At the r2SCAN level, Zn3Mg2Ba2 (space group C2/m) shows an E_hull of 72 meV per atom, an E_coh of 1.81 eV atom⁻¹, a density of states at the Fermi energy of 0.63 per eV per atom, a band-structure Sommerfeld coefficient γ_band of 10.36 mJ/(mol K²) and a density of 4.67 g cm⁻³. At the r2SCAN level, Ba4Ge5Si2 (space group P2/m) shows an E_hull of 92 meV per atom, an E_coh of 3.86 eV atom⁻¹, a density of states at the Fermi energy of 0.39 per eV per atom, a band-structure Sommerfeld coefficient γ_band of 10.1 mJ/(mol K²) and a density of 5.17 g cm⁻³. According to r2SCAN, LuOs2Si2 (space group I4/mmm) has an E_hull of 0.0 meV per atom, an E_coh of 6.72 eV atom⁻¹, a density of states at the Fermi energy of 0.53 per eV per atom, a band-structure Sommerfeld coefficient γ_band of 6.30 mJ/(mol K²), a density of 12.48 g cm⁻³ and a formation energy E_f calculated with spin–orbit coupling (SOC) of -0.724 eV atom⁻¹. At the r2SCAN level, PdRhZr4 (space group P4/mcc) shows an E_hull of 10 meV per atom, an E_coh of 5.92 eV atom⁻¹, a density of states at the Fermi energy of 1.20 per eV per atom, a band-structure Sommerfeld coefficient γ_band of 16.98 mJ/(mol K²) and a density of 7.95 g cm⁻³. According to r2SCAN, SrCa2Pd6Pt3 (space group R-3m) has an E_hull of 66 meV per atom, an E_coh of 4.59 eV atom⁻¹, a density of states at the Fermi energy of 0.69 per eV per atom, a band-structure Sommerfeld coefficient γ_band of 19.4 mJ/(mol K²), a density of 10.34 g cm⁻³ and a formation energy E_f calculated with spin–orbit coupling (SOC) of -0.609 eV atom⁻¹. At the r2SCAN level, Hf2Nb2Pd (space group I4/mmm) shows an E_hull of 0.0 meV per atom, an E_coh of 6.26 eV atom⁻¹, a density of states at the Fermi energy of 0.81 per eV per atom, a band-structure Sommerfeld coefficient γ_band of 9.60 mJ/(mol K²), a density of 11.56 g cm⁻³ and a formation energy E_f calculated with spin–orbit coupling (SOC) of -0.326 eV atom⁻¹. At the r2SCAN level, Pt2CaSi2 (space group I4/mmm) shows an E_hull of 52 meV per atom, an E_coh of 5.52 eV atom⁻¹, a density of states at the Fermi energy of 0.47 per eV per atom, a band-structure Sommerfeld coefficient γ_band of 5.55 mJ/(mol K²), a density of 9.28 g cm⁻³ and a formation energy E_f calculated with spin–orbit coupling (SOC) of -0.942 eV atom⁻¹. At the r2SCAN level, CoAgZn6 (space group P-6m2) shows an E_hull of 66 meV per atom, an E_coh of 2.05 eV atom⁻¹, a density of states at the Fermi energy of 0.39 per eV per atom, a band-structure Sommerfeld coefficient γ_band of 7.36 mJ/(mol K²) and a density of 8.40 g cm⁻³. According to r2SCAN, Ga2CoMg6 (space group Imm2) has an E_hull of 66 meV per atom, an E_coh of 2.35 eV atom⁻¹, a density of states at the Fermi energy of 0.35 per eV per atom, a band-structure Sommerfeld coefficient γ_band of 7.56 mJ/(mol K²) and a density of 3.41 g cm⁻³. According to r2SCAN, LuHfH4 (space group P4/mmm) has an E_hull of 0.0 meV per atom, an E_coh of 4.00 eV atom⁻¹, a density of states at the Fermi energy of 0.12 per eV per atom, a band-structure Sommerfeld coefficient γ_band of 1.74 mJ/(mol K²), a density of 10.54 g cm⁻³ and a formation energy E_f calculated with spin–orbit coupling (SOC) of -0.658 eV atom⁻¹. According to r2SCAN, RhNi2W (space group I-4m2) has an E_hull of 19 meV per atom, an E_coh of 5.81 eV atom⁻¹, a density of states at the Fermi energy of 0.63 per eV per atom, a band-structure Sommerfeld coefficient γ_band of 5.92 mJ/(mol K²), a density of 13.42 g cm⁻³ and a formation energy E_f calculated with spin–orbit coupling (SOC) of -0.126 eV atom⁻¹. At the r2SCAN level, MnNb6As2 (space group P-62m) shows an E_hull of 67 meV per atom, an E_coh of 5.67 eV atom⁻¹, a density of states at the Fermi energy of 0.53 per eV per atom, a band-structure Sommerfeld coefficient γ_band of 11.25 mJ/(mol K²) and a density of 8.45 g cm⁻³.